Calculated properties

AlVO4 in C2/m by HSE12 => volume of the conventional unit cell 251.8 Å³, number of atoms in the cell 24
Cu2SO4 in Fddd by r2SCAN+D4 => volume of the conventional unit cell (Z = 8) 686.0 Å³
cubic IrCuAl in F-43m by PET-OMat-S (machine-learned potential) => volume of the conventional unit cell 184.0 Å³, number of atoms in the cell 12, volume per atom 15.33 Å³
monoclinic Cu₂ZnSiSe₃Te in Cm by GGA-PBEsol => volume of the conventional unit cell (16 atoms) 351.6 Å³
cubic LuNiCu₄ in F-43m by r²SCAN => volume of the conventional unit cell (Z = 4) 322.1 Å³
cubic LaSn in Pm-3m by PBEsol+U => volume of the conventional unit cell 59.47 Å³, number of atoms in the cell 2
trigonal ordered TiMo₀.₇₅W₀.₂₅CN in P3m1 by GGA-PBE => volume of the conventional unit cell 164.2 Å³, number of atoms in the cell 16
tetragonal U₅O₄S₅ in I4/mmm by r²SCAN => volume of the conventional unit cell (Z = 2) 521.1 Å³, volume per atom 18.61 Å³
orthorhombic ScGa₂ in Cmcm by GGA-PBEsol => volume of the conventional unit cell (Z = 4) 214.1 Å³
tetragonal InRuSn₄ in I4/mcm by GGA-PBEsol => volume of the conventional unit cell 554.3 Å³, number of formula units Z 4
hexagonal ZrTi₂O₃ in P-62m by GGA-PBE => volume of the conventional unit cell 67.02 Å³, number of atoms in the cell 6
L12 AgPt3 in Pm-3m by r²SCAN => volume of the conventional unit cell (4 atoms) 62.69 Å³
cubic Cd₂AgIn in F-43m by r²SCAN => volume of the conventional unit cell (Z = 4) 344.5 Å³, volume per atom 21.53 Å³
tetragonal Sc₄Ir₃Zn in I4/mmm by r²SCAN => volume of the conventional unit cell 270.9 Å³, number of atoms in the cell 16
trigonal Ti₂MoAlC₂ in P3m1 by r²SCAN => volume of the conventional unit cell (Z = 2) 149.5 Å³, volume per atom 12.46 Å³
rhombohedral Ag₃Cu₂PdSn₂ in R3m by MACE-MPA-0 (machine-learned potential) => volume of the conventional unit cell (hexagonal axes) 415.7 Å³, number of formula units Z 3, volume per atom 17.32 Å³
orthorhombic SrVO₃Cl in Pnma by r²SCAN => volume of the conventional unit cell (Z = 4) 369.8 Å³, volume per atom 15.41 Å³
cubic Si₃TiO₈ in P-43m by GGA-PBEsol => volume of the conventional unit cell 98.82 Å³, number of formula units Z 1
CdI2-type vanadous chloride in P-3m1 by GGA-PBEsol => volume of the conventional unit cell 64.23 Å³, number of atoms in the cell 3
tetragonal Zn₈Ga₁₆Ge₇N₃₂Po in I-42m by r2SCANh => volume of the conventional unit cell 1473 Å³, number of atoms in the cell 128
rhombohedral Ti₂GaN in R3m by PET-OMat-S (machine-learned potential) => volume of the conventional unit cell (hexagonal axes) 158.1 Å³, number of atoms in the cell 12
Al2B2PAs3 in Cm by GGA-PBEsol => volume of the conventional unit cell (Z = 2) 277.8 Å³
hexagonal Y₅Si₃ in P6₃/mcm by r²SCAN => volume of the conventional unit cell 396.2 Å³, number of formula units Z 2
monoclinic Ti₈CoNi₃ in C2/m by r²SCAN (remark: doubtful: a missing or small moment may come from starting with too little spin, or none) => volume of the conventional unit cell (Z = 2) 344.4 Å³
MgPd3Au3 in P63/m by PET-OMat-S (machine-learned potential) => volume of the conventional unit cell (Z = 2) 233.7 Å³
rhombohedral Cd₂SeTe in R3m by PET-OMAD-S (machine-learned potential) => volume of the conventional unit cell (hexagonal axes) 373.4 Å³, number of formula units Z 3
orthorhombic MgZn₃Te₄ in Amm2 by r²SCAN => volume of the conventional unit cell 501.9 Å³, number of formula units Z 2
rhombohedral Sn₂TeAt₂ in R-3m by r2SCAN+rVV10 => volume of the conventional unit cell (hexagonal axes) 573.4 Å³, number of atoms in the cell 15
tetragonal CsCr₂NS₂ in P4/mmm by GGA-PBE => volume of the conventional unit cell (12 atoms) 229.2 Å³
Cs3Ga3As4O12 in P-43m by r2SCAN+rVV10 => volume of the conventional unit cell (Z = 1) 490.8 Å³
monoclinic silicon(IV) oxide (SiO₂) in C2 by GGA-PBE => volume of the conventional unit cell 419.5 Å³, number of atoms in the cell 24, volume per atom 17.48 Å³
orthorhombic zinc silicon diphosphide (ZnSiP₂) in Fdd2 by r²SCAN => volume of the conventional unit cell (32 atoms) 603.7 Å³